First-principles data

| compound | symmetry | case | functional | remark | result |
|---|---|---|---|---|---|
| Pb3Te2I2 | C2/m, No. 12 | - | HSE06 | - | calculated least direct gap 1.69 eV; calculated band gap with spin-orbit coupling 0.77 eV; calculated least direct gap with spin-orbit coupling 0.83 eV |
| HfS3 | Cmcm, No. 63 | P dopant on a S site (P_S), Wyckoff site 8g, x = 0.2, y = 0.91, z = 0.25, growth conditions minimizing the defect's E_form | r²SCAN+rVV10 with HSE06 band edges | further charges may be stable | formation energy with Fermi level in mid gap 2.15 eV |
| baddeleyite-type HfO2 | - | Y–F complex (Y_Hf–F_i) | HSE06 | the host may rearrange around Y_Hf–F_i(-1); Y_Hf–F_i can rearrange into a lower defect; the host may rearrange around F_i(0); F_i can rearrange into a lower defect | binding energy (positive if they attract) (Y_Hf(-1) + F_i(0) → Y_Hf–F_i(-1)) 0.58 eV |
| Mg2PtGa6 | C2/m, No. 12 | - | r2SCAN | - | colour CIELAB (L*) 87; colour CIELAB (a*) 0.00; colour CIELAB (b*) 3; colour CIELAB (C*) 3 |